Computed values

Crystal, Symmetry, System, Method, Result
tetragonal Rh2CuAl, P4/mmm, -, HISS, calculated band gap 0.0 eV
Li7O2Cl3, I4/mmm, on the lattice of Li7O2Br3, HSE06+BSE, binding energy of the lowest Q = 0 exciton 0.782 eV; spectral position of the lowest-energy bright exciton 5.553 eV; index of refraction at 589 nm (excitons included) 1.851